Calculated properties

Ba2NiWO6 (R-3m) was studied in DFT (r2SCAN), where its net magnetic moment equals 2.0 μB per formula unit.

Within r2SCAN+rVV10, LiSrCaAlO4 (P2_1) is found to have a magnetic moment of 0.00 μB/formula unit.

CoZrO3 (R-3) was studied in hybrid DFT (HSE06) (remark: another spin order may be lower), where its magnetic moment equals 3.0 μB per formula unit.

Within DFT (PBEsol), BaRuFeO6 (P312) (remark: doubtful) is found to have a magnetic moment per formula unit of 0.10 μB.

Within DFT (r2SCAN), FeI3 (C2/m) (remark: other calculations of this phase find no net moment) is found to have a total magnetic moment per formula unit of 5.00 μ_B.

delta-titanium hydride (Fm-3m) was studied in r2SCANh, where its total spin moment equals 0.32 μB/formula unit.

CrRh6Pt (P4/mmm) was studied in DFT (r2SCAN), where its total magnetic moment per formula unit equals 0.4 μB.

KGaTe2 (Fdd2) was studied in r2SCAN+rVV10, where its net magnetic moment equals 0.00 μB/formula unit.

FeNi2Se4 (C2/m) was studied in r2SCAN+SOC (remark: doubtful), where its total magnetic moment equals 1.71 μB per formula unit.

MnFeSb (P63mc) was studied in DFT (r2SCAN), where its net moment equals 0.00 μB/formula unit.

Within hybrid DFT (HSE06), wolframite-type manganese molybdate (remark: other calculations of this phase find no net moment) is found to have a net moment per formula unit of 5.00 μB.

Within DFT (r2SCAN), Hf2ZrNi4Si4 (Immm) is found to have a magnetic moment of 0.00 μB per formula unit.

Within DFT (r2SCAN), Sr3SnS (Pnma) is found to have a total magnetic moment of 0.00 μB/formula unit.

Ni8Cu (I4/mmm) was studied in SOGGA, where its total magnetic moment per formula unit equals 4.65 μ_B.

Within rev-vdW-DF2, CuFeCl4 (C2/m) (remark: another spin order may be lower) is found to have a magnetic moment per formula unit of 5.00 μB.

BaMo2O4 (Imma) was studied in LDA+U, where its total magnetic moment equals 0.00 μB per formula unit.

Within DFT (r2SCAN), TaMoIrCo5 (Amm2) (remark: doubtful; another spin order may be lower) is found to have a magnetic moment per formula unit of 3.10 μB.

Sc2ZrAg (P4/mmm) was studied in DFT (r2SCAN), where its total spin moment equals 0.00 μB per formula unit.

η-MgZn2 (P63/mmc) was studied in r2SCAN+rVV10, where its magnetic moment per formula unit equals 0.00 μB.

6H-LiBa3Ru2O9 was studied in DFT (PBE) (remark: not the ground state; doubtful), where its magnetic moment per formula unit equals 5.00 μB.

SrRuSbO6 (P-31m) was studied in DFT (r2SCAN), where its total spin moment equals 0.00 μB/formula unit.

Within DFT (r2SCAN), magnesium telluride (P4_2/mnm) is found to have a magnetic moment per formula unit of 0.00 μB.

In2SbAs (P-4m2) was studied in r2SCAN+rVV10, where its magnetic moment equals 0.00 μB per formula unit.

Within hybrid DFT (HSE06), CdAg2VS4 (I-4) (remark: another spin order may be lower) is found to have a total spin moment of 1.00 μB per formula unit.